Ba2FeCrO8 (space group #11) was studied in r2SCAN+U, where its unit cell volume equals 367.0 Å³ and its number of atoms in the cell equals 24.